Calculated properties

1. Y3SbSe6 (Cmc21): r2SCAN+rVV10 antimony electric field gradient (Vzz) -3.79 ×10²¹ V/m², Sb-site field-gradient asymmetry parameter 0.54, modulus of the antimony nuclear quadrupole coupling e²Qq/h 49.8 MHz, highest-frequency Sb NQR line 14.2 MHz
2. SrSc4S6 (Cmcm): DFT (r2SCAN) strontium electric field gradient (Vzz) 5.61 ×10²¹ V/m², Sr-site field-gradient asymmetry parameter 0.09, modulus of the strontium nuclear quadrupole coupling e²Qq/h 41.4 MHz, highest-frequency Sr NQR line 6.90 MHz
3. C12H24N2O6S2V (P1): r2SCAN+rVV10 vanadium electric field gradient (Vzz) -2.26 ×10²¹ V/m², V-site field-gradient asymmetry parameter 0.69, modulus of the vanadium nuclear quadrupole coupling e²Qq/h 2.85 MHz, highest-frequency V NQR line 0.579 MHz
4. Y6In2CO (Fm-3m): DFT (r2SCAN) yttrium electric field gradient (Vzz) -12.5 ×10²¹ V/m², Y-site field-gradient asymmetry parameter 0.00, indium electric field gradient (Vzz) 0.00 ×10²¹ V/m², carbon electric field gradient (Vzz) 0.00 ×10²¹ V/m², oxygen electric field gradient (Vzz) 0.00 ×10²¹ V/m²
5. VMoNi6 (Pmm2): DFT (r2SCAN) vanadium electric field gradient (Vzz) 1.61 ×10²¹ V/m², V-site field-gradient asymmetry parameter 0.51, modulus of the vanadium nuclear quadrupole coupling e²Qq/h 2.02 MHz, highest-frequency V NQR line 0.422 MHz, molybdenum electric field gradient (Vzz) 2.82 ×10²¹ V/m², Mo-site field-gradient asymmetry parameter 0.75
6. BaCa2LaPt (P4/mmm): DFT (r2SCAN) barium electric field gradient (Vzz) 1.31 ×10²¹ V/m², Ba-site field-gradient asymmetry parameter 0.00, modulus of the barium nuclear quadrupole coupling e²Qq/h 7.49 MHz, highest-frequency Ba NQR line 3.75 MHz, calcium electric field gradient (Vzz) -5.41 ×10²¹ V/m², Ca-site field-gradient asymmetry parameter 0.09
7. SbTe (Imm2): r2SCAN+rVV10 antimony electric field gradient (Vzz) -14.3 ×10²¹ V/m², modulus of the antimony nuclear quadrupole coupling e²Qq/h 187 MHz, highest-frequency Sb NQR line 56.1 MHz, tellurium electric field gradient (Vzz) -51.6 ×10²¹ V/m², Te-site field-gradient asymmetry parameter 0.06
8. TaFe5 (Cmmm): DFT (r2SCAN) tantalum electric field gradient (Vzz) -0.94 ×10²¹ V/m², Ta-site field-gradient asymmetry parameter 0.89, modulus of the tantalum nuclear quadrupole coupling e²Qq/h 71.9 MHz, highest-frequency Ta NQR line 14.1 MHz